monoclinic Ga2Sr5 (space group C2/c) by PBEsol => cell volume (28 atoms) 1085 Å³
tetragonal Rh2W (space group I4/mmm) by AM05 => volume of the unit cell (6 atoms) 84.42 Å³, volume per atom 14.07 Å³
tetragonal AlGa2InAs4 (space group P-4m2) by PBEsol => conventional cell volume (8 atoms) 192.6 Å³
tetragonal Sn2BeN2 (space group P-4m2) by r2SCAN+rVV10 => cell volume (Z = 1) 72.45 Å³
tetragonal PdNi4Ir4 (space group I4/mmm) by PET-OMat-S (machine-learned potential) => unit cell volume 235.4 Å³, number of formula units Z 2
tetragonal Ti2PbBaO6 (space group I4mm) by r2SCAN => unit-cell volume 260.4 Å³, number of atoms in the cell 20, volume per atom 13.02 Å³
trigonal In2Mg3Ca4 (space group P-3m1) by r2SCAN => volume of the unit cell (Z = 1) 262.8 Å³
fluorite-type YH2 by MS2 => conventional cell volume 139.7 Å³, number of formula units Z 4, volume per atom 11.64 Å³